DFT results

| compound | space group | theory | lowest optical phonon at the zone centre (negative if imaginary) [cm⁻¹] |
|---|---|---|---|
| MgTi₂Cu₃ | P4/mmm, #123 | r2SCAN | 104.1 |